Calculated properties

r2SCAN+rVV10 run on Nb3Pt(110)/cubic CdSe(110) interface (remark: this method failed a lab check: work of separation) finished: work of separation W_sep = 2.38 J m-2
r2SCAN+rVV10 run on rhombohedral Al2O3(01-12)/SrMoO4(101) interface finished: work of separation W_sep = 1.02 J m-2, shortest interatomic distance across the interface = 1.92 Å, interface dipole (ID) = 2.48 eV
r2SCAN+rVV10 run on K(110) on VN(110) (rock salt structure) finished: work of separation W_sep = 1.23 J m-2, work of adhesion (capped at twice the metal surface energy) = 0.26 J m-2, angle of contact = 0 deg, interlayer distance at the interface = 2.25 Å
r2SCAN+rVV10 run on Nb5Si3(101)/Al(111) interface finished: work of separation W_sep = 3.05 J m-2, shortest interatomic distance across the interface = 2.59 Å, Φ(Nb5Si3) − Φ(Al) = -0.21 eV
r2SCAN+rVV10 run on Fe3Si(111)/InSe(0001) (P63/mmc) interface (remark: this method failed a lab check: work of separation) finished: work of separation W_sep = 1.88 J m-2
r2SCAN+rVV10 run on AgAlO2(10-10)/AgCoO2(10-10) interface finished: work of separation W_sep = 2.84 J m-2, shortest interatomic distance across the interface = 1.90 Å, interface dipole (ID) = -0.05 eV
r2SCAN+rVV10 run on Er2O2Se(01-11)/RbI(100) interface finished: work of separation W_sep = 0.285 J m-2, shortest interatomic distance across the interface = 3.34 Å, interface dipole (ID) = 0.525 eV
r2SCAN+rVV10 run on SnS2(0001)/MoO3(100) interface finished: work of separation W_sep = 0.159 J m-2, shortest interatomic distance across the interface = 3.09 Å, interface dipole (ID) = -0.0896 eV
r2SCAN+rVV10 run on LaS(100)/hexagonal CuAlO2(10-10) interface (remark: this method failed a lab check: work of separation) finished: work of separation W_sep = 1.18 J m-2
r2SCAN+rVV10 run on rhombohedral Ga2O3(0001)/TeO3(0001) interface finished: work of separation W_sep = 2.95 J m-2, shortest interatomic distance across the interface = 1.83 Å, interface dipole (ID) = -0.107 eV
r2SCAN+rVV10 run on Ir2P(100)/BaCu2O2(001) interface (remark: this method failed a lab check: work of separation) finished: work of separation W_sep = 2.12 J m-2
r2SCAN+rVV10 run on SrZn2P2(10-11)/MnF2(100) interface finished: work of separation W_sep = 0.629 J m-2, shortest interatomic distance across the interface = 2.16 Å, interface dipole (ID) = -0.901 eV